Computed values

ZrTiMoPd (F-43m) by DFT-PBEsol → conventional cell volume (16 atoms) 263.2 Å³
ZrV5Au2 (P-4m2) by DFT-HSE06 → unit cell volume (8 atoms) 122.5 Å³